First-principles data

* C49 ZrSi2 (010)/cubic SiC2N4 (110): r2SCAN+rVV10 with HSE06 band edges (remark: this method failed a lab check: a barrier's change between two metals on one substrate) Schottky barrier Φ_n 3.17 eV, Schottky barrier Φ_p 2.39 eV
* hexagonal NiSb (10-10)/rhombohedral Al2O3 (11-23): r2SCAN+rVV10 with HSE06 band edges (remark: this method failed a lab check: a barrier's change between two metals on one substrate) Schottky barrier Φ_n 4.96 eV, Schottky barrier Φ_p 3.24 eV
* I4/mmm Pt2Si(112) on P21/c LaTaO4(100): r2SCAN+rVV10 with HSE06 band edges (remark: this method failed a lab check: a barrier's change between two metals on one substrate) Schottky barrier Φ_n 1.93 eV, Schottky barrier Φ_p 3.07 eV
* WS2 monolayer on a W (111) electrode: r2SCAN+rVV10 with HSE06 band edges (remark: the sheet didn't stay whole; this method failed a lab check: a barrier's change between two contacts, against spectra) Schottky barrier Φ_n 0.737 eV, Schottky barrier Φ_p 1.33 eV
* CaF2 (110)–Fe (110) interface: r2SCAN+rVV10 with HSE06 band edges Schottky barrier Φ_n 3.84 eV
* CsCl-type TmTl (100)/tetragonal Cu2ZnGeSe4 (001): r2SCAN+rVV10 with HSE06 band edges (remark: this method failed a lab check: a barrier's change between two metals on one substrate; 4f levels left out) Schottky barrier Φ_n 0.06 eV, Schottky barrier Φ_p 0.73 eV
* layered boron nitride-type BN (0001)–W (110) interface: r2SCAN+rVV10 with HSE06 band edges Schottky barrier Φ_n 3.10 eV
* Ca/GaAs (100): r2SCAN with HSE06 band edges (remark: this method failed a lab check: a barrier's change between two contacts on one III–V crystal; this method failed a lab check: a barrier's change between two nitrides or other such compounds on Si or Ge) Schottky barrier Φ_n -0.07 eV, Schottky barrier Φ_p 1.30 eV [lab value: Ca on GaAs: Schottky barrier for electrons 0.56 eV (300 K, n-type; average where reported values spread)]
* Sc3CoC4 on Ge(110): r2SCAN with HSE06 band edges (remark: this method failed its lab check) Schottky barrier Φ_n 0.54 eV, Schottky barrier Φ_p 0.11 eV
* YOF (0001)–Mo (110) interface: r2SCAN+rVV10 with HSE06 band edges Schottky barrier Φ_n 2.67 eV
* In/CdS (10-10): r2SCAN with HSE06 band edges (remark: this method failed a lab check: a barrier's change between two contacts on one III–V crystal; this method failed a lab check: a barrier's change between two nitrides or other such compounds on Si or Ge) Schottky barrier Φ_n 0.05 eV, Schottky barrier Φ_p 2.11 eV
* Ta3B4/InGaAs2 (110): r2SCAN with HSE06 band edges (remark: this method failed its lab check) Schottky barrier Φ_n -0.23 eV, Schottky barrier Φ_p 0.75 eV